Formula, Symmetry, Method, Result
MgZrPt₂Zn₂ intermetallic, "P3̄m1, trigonal", r2SCAN, ρλ product along the least favorable axis 12.1 ×10⁻¹⁶ Ω m²
PtCu6Ag, P4/mmm, r2SCAN, ρλ product along the least favorable axis 12.0 ×10⁻¹⁶ Ω m²
calcium gallium silicide (CaGa₂Si₂), "P3̄m1, trigonal", r2SCAN, ρλ product along the least favorable axis 56.6 ×10⁻¹⁶ Ω m²
Hf₄RhGa intermetallic, "I422, tetragonal", r2SCAN, ρλ product along the least favorable axis 58.8 ×10⁻¹⁶ Ω m²
Pt5Au3, Cmmm, r2SCAN, ρλ product along the least favorable axis 8.73 ×10⁻¹⁶ Ω m²
Ta₄Ru₅Ga intermetallic, "P4/mmm, tetragonal", r2SCAN, ρλ product along the least favorable axis 56.8 ×10⁻¹⁶ Ω m²; spin polarization P of the electric current 0.0 %
V₂PdPt₉ intermetallic, "P4/mmm, tetragonal", r2SCAN, ρλ product along the least favorable axis 25.5 ×10⁻¹⁶ Ω m²
ordered Mg₀.₅Zn₀.₅Al₂, "Pmmm, orthorhombic", r2SCAN, ρλ product along the least favorable axis 8.14 ×10⁻¹⁶ Ω m²
nickel platinum oxide (Ni₃PtO₆), "P2₁/c, monoclinic", r2SCAN+U, ρλ product along the least favorable axis 64.0 ×10⁻¹⁶ Ω m²; spin polarization P of the electric current 100 %
ZnIn₆Sn intermetallic, "C2/m, monoclinic", r2SCAN, ρλ product along the least favorable axis 9.63 ×10⁻¹⁶ Ω m²
La₃Ga₁₁ intermetallic, "Immm, orthorhombic", r2SCAN, ρλ product along the least favorable axis 23.0 ×10⁻¹⁶ Ω m²
vanadium molybdenum sulfide (V₄MoS₈), "P6₃/mmc, hexagonal", r2SCAN, ρλ product along the least favorable axis 306 ×10⁻¹⁶ Ω m²; spin polarization P of the electric current 25 %
BaIn₃Sn intermetallic, "Cmcm, orthorhombic", r2SCAN, ρλ product along the least favorable axis 83.1 ×10⁻¹⁶ Ω m²
Sc₃Zn₈ intermetallic, "Immm, orthorhombic", r2SCAN, ρλ product along the least favorable axis 23.8 ×10⁻¹⁶ Ω m²
Pd₃Cu₂Au₆ intermetallic, "P1̄, triclinic", r2SCAN, ρλ product along the least favorable axis 14.8 ×10⁻¹⁶ Ω m²
manganese tin sulfide (MnSn₂S₄), "Cmmm, orthorhombic", r2SCAN, ρλ product along the least favorable axis 37.2 ×10⁻¹⁶ Ω m²
La₂Rh₂Zn intermetallic, "P4/mbm, tetragonal", r2SCAN, ρλ product along the least favorable axis 29.6 ×10⁻¹⁶ Ω m²
Ba₂Sr₃Pd₂ intermetallic, "C2/m, monoclinic", r2SCAN, ρλ product along the least favorable axis 54.3 ×10⁻¹⁶ Ω m²
rubidium niobium phosphide (Rb₆NbP₄), "P6₃mc, hexagonal", r2SCAN+rVV10, ρλ product along the least favorable axis 151 ×10⁻¹⁶ Ω m²; spin polarization P of the electric current -99 %
tantalum tungsten carbide (TaWC), "P3m1, trigonal", r2SCAN, ρλ product along the least favorable axis 11.6 ×10⁻¹⁶ Ω m²
ThAsS, "P4/nmm, tetragonal", r2SCAN, ρλ product along the least favorable axis 93.1 ×10⁻¹⁶ Ω m²
ZrPd₁₅Sn₄ intermetallic, "P4/mmm, tetragonal", r2SCAN, ρλ product along the least favorable axis 71.3 ×10⁻¹⁶ Ω m²
calcium copper silicide (Ca₆Cu₂Si₇), "C2/m, monoclinic", r2SCAN, ρλ product along the least favorable axis 210 ×10⁻¹⁶ Ω m²
lanthanum nickel ruthenium antimonide (La₂Ni₃RuSb₄), "P4̄m2, tetragonal", r2SCAN, ρλ product along the least favorable axis 36.1 ×10⁻¹⁶ Ω m²; spin polarization P of the electric current 13 %